Compound	Symmetry	Case	Functional	Remark	Result
cubic double perovskite barium magnesium tungstate	-	W vacancy	r²SCAN with HSE06 band edges	-	number of unpaired spins in charge state +4 0.00; number of unpaired spins in charge state +3 1; number of unpaired spins in charge state +1 1; number of unpaired spins in charge state 0 0.00; number of unpaired spins in charge state -1 1
ordered ZnSn₀.₅Si₀.₅P₂	I4̄	As-on-Si substitution	r²SCAN with HSE06 band edges	-	number of unpaired spins in charge state +1 0.00; number of unpaired spins in charge state 0 1; number of unpaired spins in charge state -1 0.00
Sn₃TeSe₈	R3̄m	Te vacancy	r²SCAN+rVV10 with HSE06 band edges	-	number of unpaired spins in charge state +2 0.00; number of unpaired spins in charge state +1 1; number of unpaired spins in charge state 0 0.00
Ca₅(BO₃)₃F	Cm	B vacancy, 2a position with (x, y, z) = (0.35, 0, 0.68)	r²SCAN with HSE06 band edges	-	number of unpaired spins in charge state +2 1; number of unpaired spins in charge state +1 0.00; number of unpaired spins in charge state -1 0.00; number of unpaired spins in charge state -2 1; number of unpaired spins in charge state -3 0.00
tetrabasic lead sulfate (Pb₅O₄(SO₄))	-	Cl-on-O substitution, 4e Wyckoff site, (x, y, z) = (0.14, 0.67, 0.21)	r²SCAN with HSE06 band edges	further charges may be stable	number of unpaired spins in charge state +1 0.00; number of unpaired spins in charge state 0 1
C₁₆H₁₂N₂O₈	P1̄	F-on-O substitution, crystallographic site 2i, (x, y, z) = (0.31, 0.17, 0.72)	r²SCAN+rVV10 with HSE06 band edges	-	number of unpaired spins in charge state +1 0.00; number of unpaired spins in charge state 0 1; number of unpaired spins in charge state -1 0.00
InBr3	R-3	Zr on In's site	r²SCAN+rVV10 with HSE06 band edges	-	number of unpaired spins in charge state +1 0.00; number of unpaired spins in charge state 0 1
C₇H₁₀N₂	P2₁/c	H vacancy, 4e Wyckoff site, (x, y, z) = (0.4, 0.13, 0.51)	r²SCAN+rVV10 with HSE06 band edges	further charges may be stable	number of unpaired spins in charge state 0 1; number of unpaired spins in charge state -1 0.00
CsAs₂Se₃	Pnma	Cl-on-Se substitution, Wyck. 4c, x/a = 0.09, y/b = 0.25, z/c = 0.59	r²SCAN+rVV10 with HSE06 band edges	-	number of unpaired spins in charge state +1 0.00; number of unpaired spins in charge state 0 1; number of unpaired spins in charge state -1 0.00
CaGa2Se4	I422	Ni on Ga's site	r²SCAN+rVV10 with HSE06 band edges	-	number of unpaired spins in charge state -1 2; number of unpaired spins in charge state -2 1
Ag2B2SeS3	C2	F on S's site, site 4c at 0.26 0.22 0.35	r²SCAN with HSE06 band edges	-	number of unpaired spins in charge state +1 0.00; number of unpaired spins in charge state 0 1; number of unpaired spins in charge state -1 0.00
CoBO3	R-3c	Ge on B's site	r²SCAN with HSE06 band edges	-	number of unpaired spins in charge state +1 0.00; number of unpaired spins in charge state 0 3
zirconia (ZrO₂)	Pca2₁	Co-on-Zr substitution	r²SCAN with HSE06 band edges	-	number of unpaired spins in charge state -3 2
Zn₃Mo₂O₉	P2₁/m	N-on-O substitution, 2e Wyckoff site, (x, y, z) = (0.34, 0.25, 0.74)	r²SCAN with HSE06 band edges	-	number of unpaired spins in charge state +3 0.00; number of unpaired spins in charge state +2 1; number of unpaired spins in charge state +1 0.00; number of unpaired spins in charge state 0 1; number of unpaired spins in charge state -1 0.00
SrLaAsSe	R3m	C-on-As substitution	r²SCAN+rVV10 with HSE06 band edges	-	number of unpaired spins in charge state 0 1; number of unpaired spins in charge state -1 0.00
sulvanite-type copper tantalum telluride	-	I-on-Te substitution	r²SCAN+rVV10 with HSE06 band edges	further charges may be stable	number of unpaired spins in charge state +1 0.00; number of unpaired spins in charge state 0 1